DFT results

| Formula | Space group | Functional | m<sub>e</sub>* along b [mₑ] | Electron mass parallel to the c-axis [mₑ] |
|---|---|---|---|---|
| RbNCl | P21/c | r²SCAN+rVV10 | 8.8 | 10 |